r2SCAN meta-GGA run on Ag3Mg2AsO6 [P63/mcm, #193], elements: metals finished: formation energy of the most stable exchange antisite pair = 2.62 eV